{"formula": "CuNi3O6", "sg": "Cmmm", "xc": "r2SCAN+U", "μ_0M_s [T]": 0.12, "spin polarisation at the Fermi level [%]": 98}
{"formula": "orthorhombic MnNiGe", "xc": "DFT-r2SCAN", "μ_0M_s [T]": 0.98, "spin polarisation at the Fermi level [%]": -3}